Computed values

## dipotassium tungstate (space group C2/m, no. 12)
SCAN results
heat of formation: -2.4 eV/atom
observed: formation enthalpy -1510.3 kJ/mol